At the r2SCAN shifted to the HSE06 gap level, orthorhombic Rb2CdPb (Cmcm) shows a n_a(589 nm) of 2.05, a refractive index n_b at 589 nm of 3.80 and a refractive index along the c axis at 589 nm of 4.01.

According to r2SCAN with HSE06 band edges, an aluminum monovacancy in triclinic Al17O21N3 (P1) (crystallographic site 1a located at 0.0, 1.0, 0.51) (remark: further charges may be stable) has a ZPL (e⁻ capture at q = -2) of 3.20 eV, a Franck–Condon shift for electron capture at charge -2 of 1.31 eV, a mean phonon energy E_ph for capture of an electron by the -2 charge state of 78 meV, a lower bound on the Huang–Rhys factor S for electron capture in charge state -2 of 16.8, a classical energy barrier to non-radiative electron capture by the defect in charge state -2 of 0.69 eV and a luminescence peak if a centre of charge -2 captures an electron radiatively of 1.89 eV.

At the r2SCAN+U level, monoclinic CsCePdCl6 (C2) shows a ΔE_hull of 59 meV per atom and a D_calc of 3.20 g/cm³.

According to r2SCAN+U, orthorhombic ZnCoPdO4 (Imma) (T/K = 600) has a κ_ph of 9.6 W/mK, an isotopically pure lattice thermal conductivity of 9.7 W/mK, a lattice thermal conductivity at a crystallite size of 100 nm of 6.0 W/mK, a lattice thermal diffusivity of 2.7 mm²/s, a volumetric heat capacity at constant volume of 3.52 MJ/(m³ K) and an anharmonic phonon line width in % of frequency (heat-capacity-weighted average) of 2.5.

At the r2SCAN level, HfZrNb2 (Cmm2) shows a L* value of 78, an a* coordinate in CIELAB color space of 7, a yellowness (b*) of 7 and a colour coordinate C* (CIELAB) of 10.

According to r2SCAN, cubic Ba2HoReO6 (Fm-3m) has a plasma frequency of 1.66 eV, an rms electron group velocity at E_F of 1.96 ×10⁵ m/s and a resistivity–mean free path product (ρλ) of 35.9 ×10⁻¹⁶ Ω m².

According to r2SCAN, orthorhombic Ta4Mn3Ru (Pmmm) has a bulk resistivity times mean free path along the axis where the product is largest of 25.0 ×10⁻¹⁶ Ω m².

According to r2SCAN+U shifted to the HSE06 gap, monoclinic Mg4Co5Te3O18 (C2/c) has an index of refraction for 589 nm light polarized perpendicular to the bc-plane of 1.91, a refractive index along the c axis at 589 nm of 1.94 and a refractive index n_b at 589 nm of 1.95.

According to r2SCAN, Ir-193 Mossbauer data on tetragonal BaCa2LaIr (P4/mmm) has an Ir isomer shift relative to Ir metal of 2.86 mm/s.

According to r2SCAN+rVV10, monoclinic C4H10N10O8P2Zn3 (C2/c) has an average QTAIM charge of Zn of 1.35 e, an average QTAIM charge of C of 1.69 e, an average QTAIM charge of P of 3.87 e, an average QTAIM charge of O of -1.52 e, an average QTAIM charge of N of -1.14 e and an average QTAIM charge of H of 0.50 e.

At the r2SCAN level, rhombohedral Ra3Re2O9 (R-3m) shows a magnitude of the Re spin magnetic moment with spin-orbit coupling of 0.31 Bohr magnetons and a total spin moment M_spin with spin–orbit coupling (SOC) of 1.63 μB per formula unit.

At the SevenNet-l3i5 (machine-learned potential) level, orthorhombic Cu2MnGeS2Te2 (Fmm2) shows a lowest zone-center optical phonon frequency (negative if imaginary) of 37.95 cm^-1.

At the r2SCAN with spin–orbit coupling level, electrons in Zr2TiPd4Sb4 (I-42m) (remark: The undoped crystal's own electrons and holes change the coefficient by 10 μV/K or more up to 10¹⁸ per cm³ at 600 K and up to 10¹⁹ at 900 K, and the second set's often at heavier doping and lower temperature too. Those values hang on the gap, and on giving electrons and holes the same relaxation time. HSE06 gives these bands a gap of 0.79 eV) shows a (S²σ/τ)_max at room temperature subject to abs(S) ≥ 100 μV/K of 16 ×10¹⁰ W/(m K² s).

According to r2SCAN, Tl3Cd2SnF9 (P-3m1) has a formation energy per atom of -2.2 eV/atom.

At the LDA level, rhombohedral Sc2SnO (R-3m) shows a density of states within about 0.2 eV of the Fermi energy of 0.490 states/eV per atom and an average v_F of 4.862 10⁵ m/s.

According to r2SCAN+rVV10, an Im-3m Mo (111)/P6/mmm LaCu2 (0001) junction has a work of separation of 4.32 J m⁻², a shortest interfacial contact distance of 2.47 Å and a contact potential difference (CPD) of -0.31 eV.

At the vdW-DF2 level, Fe2B2O5 (P-1) shows a formation energy per atom of -2.0 eV/atom.

According to r2SCAN+U, Na2NpBr6 (P42/mnm) has a maximum spin moment within an atomic sphere of 2.99 Bohr magnetons, an avg. spin splitting (VBM − 1 eV to VBM) of 0.025 eV, an average spin splitting in the lowest 1 eV of unoccupied states of 0.007 eV and an E(best non-AM order) − E(best AM order) of -0.2 meV per magnetic atom.

According to r2SCAN with HSE06 band edges, antisite zirconium on the copper sublattice in rhombohedral Cu4Zr7S16 (R3m) (3a site (0, 0, 0.29), most favorable growth conditions for the defect) (remark: further charges may be stable; Its formation energy is below zero at every Fermi level, so either the crystal takes up this defect in bulk, or a competing phase that would limit it isn't listed) has a defect formation energy with E_F halfway between the VBM and CBM of -1.81 eV.

At the r2SCAN+rVV10 with HSE06 band edges level, R-3m Ba3As2O8(01-12) on Fm-3m BaO(100) shows a valence band offset ΔE_v (positive if lower in the substrate) of -2.58 eV and a conduction band offset ΔE_c (positive if lower in the substrate) of 0.461 eV.

At the r2SCAN level, Cu2HgMnS4 (I-42m) shows a magnetization of 0.22 T and a degree of spin polarisation at the Fermi energy of 100 %.

At the r2SCAN+rVV10 level, melt-quenched amorphous Si0.8Al0.2O0.271N1.086 (remark: a learned potential made the glass) shows a material density of 2.97 g/cm³.

According to TM, hexagonal Y3NiZn2Al3 (P-62m) (remark: doubtful: it includes the strain energy of another functional's geometry) has a formation energy per atom of -0.5 eV/atom.

According to r2SCAN, orthorhombic Fe3Ni3Pd2 (Pmmm) has a magnetic moment of 1.5 μ_B/atom.

According to r2SCAN+rVV10, triclinic Tl2IF5 (P-1) has a distance between the nearest iodine and fluorine atoms of 2.04 Å and a distance between the nearest thallium and fluorine atoms of 2.57 Å.

According to r2SCAN+rVV10 with HSE06 band edges, Fm-3m Mg2Si (111) on C2/c BiO2 (111) has a valence band offset ΔE_v (positive if lower in the substrate) of 2.19 eV and a conduction band offset ΔE_c (positive if lower in the substrate) of 0.414 eV.

According to r2SCAN, Sr2Ca2Ni3C5 (C2/m) has a formation energy per atom of -0.2 eV/atom.

At the HSE06 with spin–orbit coupling level, electrons in SrGe2O5 (P-1) shows a Seebeck coefficient at 900 K and a carrier concentration of 1e+18 cm⁻³ of -501 μV/K, a Seebeck coefficient at 900 K and a carrier concentration of 1e+19 cm⁻³ of -305 μV/K and a Seebeck coefficient at 900 K and a carrier concentration of 1e+20 cm⁻³ of -130 μV/K.

According to r2SCAN, LiEuLuSe3 (C2/m) has a V_zz(Li) of -0.11 ×10²¹ V/m², a η of the EFG at Li of 0.56, a magnitude of e²qQ/h at the Li site of 0.103 MHz, a position of the highest-frequency peak in the lithium NQR spectrum of 0.054 MHz, a V_zz(Eu) of 5.86 ×10²¹ V/m² and a η of the EFG at Eu of 0.11.

At the r2SCAN level, Mg4B6O12S (I-43m) shows a V_zz(S) of 0.00 ×10²¹ V/m².

At the Boltzmann equation in PET-MAD, on a structure that the potential relaxed and DFT didn't level, monoclinic ordered Ba0.5Sr0.5LaGaO4 (P2_1) (temperature: 300) shows a proportion of lattice thermal conductivity due to interband phonon tunnelling at room temperature (Boltzmann transport, machine-learned interatomic potential) of 44.29 %, a MLIP-BTE ratio of four-phonon to total scattering for heat-conducting modes at room temperature of 9.6 %, a κ-weighted median phonon MFP (MLIP, BTE, 300 K) of 8.1 nm, a phonon thermal conductivity along a at room temperature from the BTE with MLIP force constants of 1.21 W/mK, a bb component of the lattice thermal conductivity tensor at room temperature (BTE with MLIP force constants) of 1.11 W/mK and a c-axis lattice thermal conductivity at room temperature from the Boltzmann transport equation with a machine-learned potential of 1.50 W/mK.

At the r2SCAN level, rhombohedral SrPd4GaSn2 (R-3m) shows a bandwidth of hyperbolic dispersion of 0.00 eV and an interband ε_2 averaged over 800–2500 nm of 18.